Simulation summary

## CaMg3Si4O12 (space group C2)
DFT (r2SCAN) results
barrier height for polarisation switching, upper bound: 276 meV per atom
potential-well depth of the polar phase (upper limit): 276 meV per atom
ideal polarisation reversal field (upper limit): 185 MV/cm
excess energy of the non-polar reference phase over the polar crystal: 276 meV per atom